Calculated properties

Calculations on trigonal TaTi<sub>2</sub>S<sub>4</sub>Se<sub>2</sub> (space group P3m1, No. 156) with PBEsol+DMFT yield a largest lasting moment of a d shell in the paramagnet of 0.046 μB, a largest instantaneous moment of a d shell of 1.451 μB and a mass enhancement of the quasiparticles of 1.005.
Calculations on tetragonal LaMnNP (space group P4/nmm, No. 129) (under biaxial strain of -1.5% in the (001) plane) with PBEsol+DMFT yield a largest lasting moment of a d shell in the paramagnet of 1.213 μB, a largest instantaneous moment of a d shell of 2.179 μB and a mass enhancement of the quasiparticles of 2.766.
With PBEsol+DMFT, we obtain for Cu-site Fe (FeCu) in tetragonal Ni<sub>3</sub>Cu (space group P4/mmm, No. 123) (sublattice concentration 1/8) a largest lasting moment of a d shell in the paramagnet of 2.483 μB and a largest instantaneous moment of a d shell of 2.709 μB.
With PBEsol+DMFT, we obtain for Al-site Mn (MnAl) (12-fold site) in epsilon-Fe<sub>5</sub>Al<sub>8</sub> (sublattice concentration 1/16) a largest lasting moment of a d shell in the paramagnet of 2.313 μB and a largest instantaneous moment of a d shell of 2.772 μB.
Calculations on tetragonal Ni<sub>7</sub>Ir (space group P4/mmm, No. 123) with PBEsol+DMFT yield a largest lasting moment of a d shell in the paramagnet of 0.504 μB, a largest instantaneous moment of a d shell of 1.054 μB and a mass enhancement of the quasiparticles of 2.017.
Calculations on a hexagonal CoNiCu<sub>2</sub>(11-20) slab (space group P-6m2, No. 187) (3.7 Å thick film) with PBEsol+DMFT yield a largest lasting moment of a d shell in the paramagnet of 1.752 μB and a largest instantaneous moment of a d shell of 1.901 μB.
With PBEsol+DMFT, we obtain for tetragonal Ti<sub>4</sub>AuAg (space group P4/mmm, No. 123) a largest lasting moment of a d shell in the paramagnet of 0.132 μB, a largest instantaneous moment of a d shell of 1.678 μB and a mass enhancement of the quasiparticles of 1.171.
Calculations on La-site Sc (ScLa) in rhombohedral LaCuO<sub>3</sub> (space group R-3c, No. 167) (sublattice concentration 1/8) with PBEsol+DMFT yield a largest lasting moment of a d shell in the paramagnet of 0.135 μB and a largest instantaneous moment of a d shell of 0.942 μB.
With PBEsol+DMFT, we obtain for tetragonal CrGa (space group I4<sub>1</sub>/amd, No. 141) (remark: not the ground state) a largest lasting moment of a d shell in the paramagnet of 2.608 μB and a largest instantaneous moment of a d shell of 3.136 μB.
Calculations on tetragonal FePt<sub>6</sub>Cd (space group P4/mmm, No. 123) with PBEsol+DMFT yield a largest lasting moment of a d shell in the paramagnet of 2.836 μB and a largest instantaneous moment of a d shell of 2.990 μB.
With PBEsol+DMFT, we obtain for Sc3CoCu2Al3 (space group P-62m) a largest lasting moment of a d shell in the paramagnet of 0.193 μB, a largest instantaneous moment of a d shell of 1.353 μB and a mass enhancement of the quasiparticles of 1.086.
Calculations on cubic Ti<sub>6</sub>IrPd (space group Pm-3, No. 200) with PBEsol+DMFT yield a largest lasting moment of a d shell in the paramagnet of 0.239 μB, a largest instantaneous moment of a d shell of 1.650 μB and a mass enhancement of the quasiparticles of 1.219.
Calculations on cubic La<sub>3</sub>RuPb (space group Pm-3m, No. 221) with PBEsol+DMFT yield a largest lasting moment of a d shell in the paramagnet of 0.037 μB, a largest instantaneous moment of a d shell of 1.437 μB and a mass enhancement of the quasiparticles of 1.013.
With PBEsol+DMFT, we obtain for orthorhombic RhC<sub>4</sub>N<sub>2</sub>H<sub>4</sub>Br<sub>2</sub> (space group Cmmm, No. 65) a largest lasting moment of a d shell in the paramagnet of 0.782 μB and a largest instantaneous moment of a d shell of 1.244 μB.
Calculations on cubic NiGe (space group F-43m, No. 216) with PBEsol+DMFT yield a largest lasting moment of a d shell in the paramagnet of 0.039 μB, a largest instantaneous moment of a d shell of 0.989 μB and a mass enhancement of the quasiparticles of 1.159.
With PBEsol+DMFT, we obtain for trigonal Rb<sub>2</sub>LiCrI<sub>6</sub> (space group P-3m1, No. 164) (under biaxial strain of -0.75% in the (0001) plane) a largest lasting moment of a d shell in the paramagnet of 3.330 μB and a largest instantaneous moment of a d shell of 3.516 μB.